Simulation summary

DFT-r2SCAN gives monoclinic Sr₂NpPuO₆ (strontium neptunium plutonium oxide) (space group P2₁/c) a magnetic moment of 7.0 μB per formula unit.